DFT results

At the PBEsol level, orthorhombic ScMoN3 (No. 26) shows a V/N of 12 Å^3/atom.